Calculated properties

orthorhombic Al5MoTi2 (No. 47) by MS-PBEl → cell volume V (Z = 1) 125.9 Å³